Computed values

crystal & space group & method & remark & result \\
\hline
Hf$_{18.5}$La$_{17.8}$O$_{63.7}$ glass & - & r2SCAN+rVV10 & a learned potential made the glass & vibrational entropy (300 K) 2.81 k_B per atom; phonon zero-point energy 58.4 meV atom⁻¹ \\
triclinic Gd$_3$AlCrS$_7$ & P1, No. 1 & DFT-r2SCAN & - & heat capacity at constant volume (50 K) 72 J/(mol K); heat capacity at constant volume (100 K) 162 J/(mol K); heat capacity at constant volume (200 K) 244 J/(mol K); heat capacity at constant volume (298 K) 271 J/(mol K); heat capacity at constant volume (600 K) 292 J/(mol K); heat capacity at constant volume (1000 K) 296 J/(mol K) \\
rhombohedral VNbMoP$_3$ & R3, No. 146 & PBEsol+DMFT & - & γ 9.114 mJ/(mol K²) \\
rhombohedral TiMoC & R3m, No. 160 & PBEsol+DMFT & - & γ 5.394 mJ/(mol K²) \\
tetragonal Sc$_2$ZrRh$_3$ & P4/mmm, No. 123 & DFT-r2SCAN & - & energy above the convex hull 25 meV atom⁻¹; cohesive energy E$_c$ 5.99 eV atom⁻¹; density of states at the Fermi level 0.64 per eV per atom; bare Sommerfeld coefficient 9.12 mJ/(mol K²); density 7.97 g/cc \\
La5SeS4 & Immm & r2SCAN+rVV10 & - & energy above the convex hull 7 meV atom⁻¹; cohesive energy E$_c$ 6.04 eV atom⁻¹; density of states at the Fermi level 0.58 per eV per atom; bare Sommerfeld coefficient 13.7 mJ/(mol K²); density 5.80 g/cc \\
tetragonal EuZn$_2$Si$_2$ & I4/mmm, No. 139 & DFT-r2SCAN & - & energy above the convex hull 0.0 meV atom⁻¹; cohesive energy E$_c$ 3.31 eV atom⁻¹; density of states at the Fermi level 0.21 per eV per atom; bare Sommerfeld coefficient 2.40 mJ/(mol K²); density 6.19 g/cc \\
tetragonal Cr$_2$Ru$_5$Ir & I4/mmm, No. 139 & PBEsol+DMFT & not the ground state & γ 26.576 mJ/(mol K²) \\
orthorhombic WMoRh$_2$ & Pmm2, No. 25 & PBEsol+DMFT & - & γ 7.608 mJ/(mol K²) \\
TiTaMoIr & F-43m & DFT-r2SCAN & - & energy above the convex hull 0.0 meV atom⁻¹; cohesive energy E$_c$ 7.00 eV atom⁻¹; density of states at the Fermi level 0.25 per eV per atom; bare Sommerfeld coefficient 2.36 mJ/(mol K²); density 13.7 g/cc; formation enthalpy with spin-orbit coupling -0.658 eV atom⁻¹ \\
cubic HfTiF$_6$ & Fm$\bar{3}$m, No. 225 & harmonic phonons (r2SCAN+U, with PBEsol+U's Born charges) & - & upper limit over lower limit of the lowest-frequency gap in the r2SCAN+U phonon spectrum (set to 1 without a gap) 1.07; zero-point vibrational energy (ZPVE) calculated with r2SCAN+U 48.0 meV atom⁻¹; r2SCAN+U vibrational entropy S$_{vib}$ at 298 K 225.6 J/(mol K); harmonic isochoric heat capacity at 298 K from r2SCAN with a Hubbard U correction 169.6 J/(mol K) \\
orthorhombic TmAsS & Pnma, No. 62 & DFT-r2SCAN & - & heat capacity at constant volume (50 K) 21.0 J/(mol K); heat capacity at constant volume (100 K) 46.2 J/(mol K); heat capacity at constant volume (200 K) 64.8 J/(mol K); heat capacity at constant volume (298 K) 69.9 J/(mol K); heat capacity at constant volume (600 K) 73.5 J/(mol K); heat capacity at constant volume (1000 K) 74.4 J/(mol K) \\
tetragonal Zr$_2$TiGa & P4/mmm, No. 123 & DFT-r2SCAN & - & energy above the convex hull 66 meV atom⁻¹; cohesive energy E$_c$ 5.06 eV atom⁻¹; density of states at the Fermi level 0.43 per eV per atom; bare Sommerfeld coefficient 4.04 mJ/(mol K²); density 6.37 g/cc \\
Cu$_5$Zn$_8$ with 2/10 substitution of Cu atoms by Pd & - & DFT-r2SCAN & - & relative formation volume -3.06 %; Δ$_f$H -0.184 eV/atom; energy above competing phases 0.0079 eV/atom \\
orthorhombic BaRh$_2$Al$_5$ & Immm, No. 71 & DFT-r2SCAN & - & energy above the convex hull 43 meV atom⁻¹; cohesive energy E$_c$ 4.56 eV atom⁻¹; density of states at the Fermi level 0.43 per eV per atom; bare Sommerfeld coefficient 8.08 mJ/(mol K²); density 4.99 g/cc \\
cubic RhPTe & P2$_1$3, No. 198 & DFT-r2SCAN & - & heat capacity at constant volume (50 K) 12.3 J/(mol K); heat capacity at constant volume (100 K) 36.6 J/(mol K); heat capacity at constant volume (200 K) 59.7 J/(mol K); heat capacity at constant volume (298 K) 67.2 J/(mol K); heat capacity at constant volume (600 K) 72.9 J/(mol K); heat capacity at constant volume (1000 K) 74.1 J/(mol K) \\
monoclinic TaNb$_2$Se$_4$ & C2/m, No. 12 & DFT-r2SCAN & - & energy above the convex hull 79 meV atom⁻¹; cohesive energy E$_c$ 5.31 eV atom⁻¹; density of states at the Fermi level 0.32 per eV per atom; bare Sommerfeld coefficient 5.25 mJ/(mol K²); density 8.04 g/cc; formation enthalpy with spin-orbit coupling -0.885 eV atom⁻¹ \\
monoclinic MgSb$_2$Se$_4$ & C2/m, No. 12 & r2SCAN+rVV10 & - & heat capacity at constant volume (50 K) 70.7 J/(mol K); heat capacity at constant volume (100 K) 126.7 J/(mol K); heat capacity at constant volume (200 K) 159.6 J/(mol K); heat capacity at constant volume (298 K) 167.3 J/(mol K); heat capacity at constant volume (600 K) 172.9 J/(mol K); heat capacity at constant volume (1000 K) 173.6 J/(mol K) \\
hexagonal ThIr$_3$B$_2$ & P6/mmm, No. 191 & DFT-r2SCAN & - & vibrational entropy at 50 K 28.8 J/(mol K); vibrational entropy at 100 K 75.6 J/(mol K); vibrational entropy at 200 K 145.2 J/(mol K); vibrational entropy at 298 K 195.0 J/(mol K); vibrational entropy at 600 K 292.8 J/(mol K); vibrational entropy at 1000 K 367.2 J/(mol K) \\
orthorhombic La$_3$Au$_2$Zn$_3$ & Cmcm, No. 63 & DFT-r2SCAN & - & energy above the convex hull 38 meV atom⁻¹; cohesive energy E$_c$ 3.49 eV atom⁻¹; density of states at the Fermi level 0.79 per eV per atom; bare Sommerfeld coefficient 14.96 mJ/(mol K²); density 8.55 g/cc; formation enthalpy with spin-orbit coupling -0.628 eV atom⁻¹ \\
rhombohedral MgWF$_6$ & R$\bar{3}$, No. 148 & r2SCAN+U & - & heat capacity at constant volume (50 K) 35.2 J/(mol K); heat capacity at constant volume (100 K) 84.0 J/(mol K); heat capacity at constant volume (200 K) 140.8 J/(mol K); heat capacity at constant volume (298 K) 166.4 J/(mol K); heat capacity at constant volume (600 K) 189.6 J/(mol K); heat capacity at constant volume (1000 K) 196.0 J/(mol K) \\
PrCd & Pm-3m & DFT-r2SCAN & - & energy above the convex hull 0.0 meV atom⁻¹; density of states at the Fermi level 0.88 per eV per atom; bare Sommerfeld coefficient 4.16 mJ/(mol K²); density 7.25 g/cc; total magnetic moment without the 4f contribution 0.51 μB per formula unit \\
monoclinic CoNi$_2$Cu$_2$ & C2, No. 5 & PBEsol+DMFT & - & γ 95.35 mJ/(mol K²) \\
PdSiF6 & R-3 & DFT-r2SCAN & - & vibrational entropy at 50 K 11.2 J/(mol K); vibrational entropy at 100 K 41.6 J/(mol K); vibrational entropy at 200 K 104.0 J/(mol K); vibrational entropy at 298 K 158.4 J/(mol K); vibrational entropy at 600 K 277.6 J/(mol K); vibrational entropy at 1000 K 374.4 J/(mol K) \\
orthorhombic Rh$_6$ZnGa$_5$ & Cmmm, No. 65 & DFT-r2SCAN & - & energy above the convex hull 0.0 meV atom⁻¹; cohesive energy E$_c$ 4.76 eV atom⁻¹; density of states at the Fermi level 0.16 per eV per atom; bare Sommerfeld coefficient 4.4 mJ/(mol K²); density 10.62 g/cc \\
tetragonal Ta$_8$VCrC$_8$ & P4/m, No. 83 & PBEsol+DMFT & - & γ 47.34 mJ/(mol K²) \\
tetragonal La$_2$Ni$_4$GeP$_3$ & P4mm, No. 99 & DFT-r2SCAN & - & energy above the convex hull 34 meV atom⁻¹; cohesive energy E$_c$ 5.03 eV atom⁻¹; density of states at the Fermi level 0.46 per eV per atom; bare Sommerfeld coefficient 10.8 mJ/(mol K²); density 7.08 g/cc \\
hexagonal Zr$_2$VB$_6$ & P6/mmm, No. 191 & DFT-r2SCAN & - & energy above the convex hull 71 meV atom⁻¹; cohesive energy E$_c$ 6.81 eV atom⁻¹; density of states at the Fermi level 0.22 per eV per atom; bare Sommerfeld coefficient 4.59 mJ/(mol K²); density 5.74 g/cc \\
tetragonal TaVO$_5$ & P4/n, No. 85 & DFT-r2SCAN & - & heat capacity at constant volume (50 K) 21.7 J/(mol K); heat capacity at constant volume (100 K) 55.3 J/(mol K); heat capacity at constant volume (200 K) 102.2 J/(mol K); heat capacity at constant volume (298 K) 127.4 J/(mol K); heat capacity at constant volume (600 K) 158.2 J/(mol K); heat capacity at constant volume (1000 K) 168.0 J/(mol K) \\
tetragonal SrPd$_4$Sb$_2$ & P4$_2$/mnm, No. 136 & DFT-r2SCAN & - & energy above the convex hull 31 meV atom⁻¹; cohesive energy E$_c$ 4.00 eV atom⁻¹; density of states at the Fermi level 0.46 per eV per atom; bare Sommerfeld coefficient 7.63 mJ/(mol K²); density 8.91 g/cc; formation enthalpy with spin-orbit coupling -0.664 eV atom⁻¹ \\
tetragonal VWFe$_2$ & P4/mmm, No. 123 & PBEsol+DMFT & - & γ 5.604 mJ/(mol K²) \\
maleevite (BaSi$_2$B$_2$O$_8$) & - & DFT-r2SCAN & - & vibrational entropy at 50 K 12 J/(mol K); vibrational entropy at 100 K 43 J/(mol K); vibrational entropy at 200 K 110 J/(mol K); vibrational entropy at 298 K 174 J/(mol K); vibrational entropy at 600 K 335 J/(mol K); vibrational entropy at 1000 K 482 J/(mol K) \\